DFT results

| formula | symmetry | method | formation enthalpy [eV atom⁻¹] |
|---|---|---|---|
| orthorhombic CsCrPuO6 | Imma, #74 | r2SCAN | -2.27 |